First-principles data

According to DFT (r2SCAN), Ti2SnO6 (space group P-31m) has an elastic modulus c11 of 405 GPa, an elastic modulus c12 of 158 GPa, an elastic modulus c13 of 150 GPa, an elastic modulus c33 of 295 GPa, an elastic modulus c44 of 132 GPa and an elastic modulus c15 of -5.6 GPa.
According to DFT (r2SCAN), HfTi2N3 (space group Immm) has a volume of 10 Å3/atom.
At the DFT (PBEsol) level, trigonal Ti-W-Mn compound TiWMn4 (space group P-3m1, trigonal) shows an elastic modulus C33 of 441.7 GPa, an elastic modulus C44 of 92.19 GPa, a ν_VRH of 0.344, a polycrystalline longitudinal sound velocity of 6.297 km/s, a transverse sound velocity v_t of the polycrystalline aggregate of 3.068 km/s and a Debye characteristic temperature from elastic data of 447.2 K.
At the r²SCAN+rVV10 level, tetragonal Ba2Sb2Te (space group I4/mmm, tetragonal) shows a D(E_F) of 0.17 per eV per atom.
According to anisotropic Eliashberg theory in r²SCAN, Sc3AlN2 (space group P63/mmc) has an anisotropic Eliashberg Tc with the r2SCAN functional (incl. SOC correction, if any) of 4.3 K.
According to r²SCAN+rVV10, monoclinic sodium thallium bromide (Na3TlBr6) (space group P21/c, monoclinic) has an energy above the ground-state hull of 21 meV/atom, a cohesive energy of the solid of 2.75 eV per atom, a density of 4.43 g/cm³ and a formation energy with SOC of -1.280 eV per atom.
According to r²SCAN+SOC, orthorhombic KSF5 (space group Pnma, orthorhombic) has a r2SCAN band gap with spin-orbit coupling of 5.39 eV.
According to r²SCAN+rVV10, cubic FeNi3(100) on a cubic SrN2O6(100) substrate (remark: this method failed a lab check: work of separation) has an interfacial work of separation of 2.67 J m⁻².
At the TASK level, monoclinic barium lanthanum titanium oxide (Ba9La2Ti12O36) (space group Cm, monoclinic) shows a computed bandgap of 3.0 eV.
At the hybrid DFT (HSE06) level, Be2Si2P3As (space group C2) shows a volume of 17 Å3/atom.
At the DFT (r2SCAN) level, orthorhombic cesium potassium sulfide (CsK3S2) (space group Ibam, orthorhombic) (remark: doubtful) shows a hole effective mass m_h* harmonically averaged over directions of 4.220 m₀.
According to vdW-DF2, rhombohedral cesium niobium oxide (CsNbO3) (space group R3m, rhombohedral) has an effective mass of electrons of 1.39 m₀.